{"formula": "Y5In2Ge", "sg": "I4/mcm", "xc": "DFT (r2SCAN)", "resistivity–mean free path product along the worst axis [×10⁻¹⁶ Ω m²]": 43.3, "spin polarization of the current [%]": 19}